Compound; Space group; System; Theory; Mean frequency-normalised phonon linewidth at 300 K from MLIP-based Boltzmann transport [%]; Proportion of lattice thermal conductivity due to interband phonon tunnelling at 300 K (Boltzmann transport, machine-learned interatomic potential) [%]; Four-phonon scattering fraction for heat-carrying phonons at 300 K (BTE, MLIP) [%]; Phonon mean free path at 50% cumulative lattice thermal conductivity at 300 K (BTE, machine-learning potential) [nm]
Mo2O3; No. 167; temperature: 300; Boltzmann equation in PET-MAD, on a structure that the potential relaxed and DFT didn't; 0.86; 1.17; 3.0; 60.7